r2SCAN shifted to the HSE06 gap run on Na3CuF7 (Cm) finished: calculated E_onset − Eg = 0.01 eV, E_onset (direct absorption, α = 10/μm) = 2.29 eV, direct-transition absorption coefficient α(589 nm) = 2.2 per μm, ideal solar cell efficiency for a 0.5 μm thick absorber with direct absorption only = 24.7 %
r2SCAN+rVV10 shifted to the HSE06 gap run on KLiPaTe3 (Cmcm, #63) finished: calculated E_onset − Eg = 0.30 eV, E_onset (direct absorption, α = 10/μm) = 3.70 eV, direct-transition absorption coefficient α(589 nm) = 0.00 per μm, ideal solar cell efficiency for a 0.5 μm thick absorber with direct absorption only = 7.6 %
r2SCAN shifted to the HSE06 gap run on EuH6LaNa (P3, #143) finished: calculated E_onset − Eg = 0.02 eV, E_onset (direct absorption, α = 10/μm) = 1.95 eV, direct-transition absorption coefficient α(589 nm) = 13 per μm, ideal solar cell efficiency for a 0.5 μm thick absorber with direct absorption only = 26.9 %
r2SCAN+rVV10 shifted to the HSE06 gap run on C10H10BrO5P (P-1, #2) finished: calculated E_onset − Eg = 0.05 eV, E_onset (direct absorption, α = 10/μm) = 3.55 eV, direct-transition absorption coefficient α(589 nm) = 0.00 per μm, ideal solar cell efficiency for a 0.5 μm thick absorber with direct absorption only = 1.8 %
r2SCAN+rVV10 shifted to the HSE06 gap run on Br2Cl4PtRb2 (I4/mmm, #139) finished: calculated E_onset − Eg = 0.74 eV, E_onset (direct absorption, α = 10/μm) = 3.47 eV, direct-transition absorption coefficient α(589 nm) = 0.00 per μm, ideal solar cell efficiency for a 0.5 μm thick absorber with direct absorption only = 2.8 %
r2SCAN+rVV10 shifted to the HSE06 gap run on C22H13ClN2 (P-1, #2) finished: calculated E_onset − Eg = 0.09 eV, E_onset (direct absorption, α = 10/μm) = 3.04 eV, direct-transition absorption coefficient α(589 nm) = 0.00 per μm, ideal solar cell efficiency for a 0.5 μm thick absorber with direct absorption only = 6.3 %
r2SCAN shifted to the HSE06 gap run on MgPtPuO6 (P-31c) finished: calculated E_onset − Eg = 0.03 eV, E_onset (direct absorption, α = 10/μm) = 2.36 eV, direct-transition absorption coefficient α(589 nm) = 0.00 per μm, ideal solar cell efficiency for a 0.5 μm thick absorber with direct absorption only = 12.7 %
r2SCAN+rVV10 shifted to the HSE06 gap run on CeCl2Cs2I4 (C2/m, #12) finished: calculated E_onset − Eg = 0.29 eV, E_onset (direct absorption, α = 10/μm) = 2.39 eV, direct-transition absorption coefficient α(589 nm) = 0.037 per μm, ideal solar cell efficiency for a 0.5 μm thick absorber with direct absorption only = 16.7 %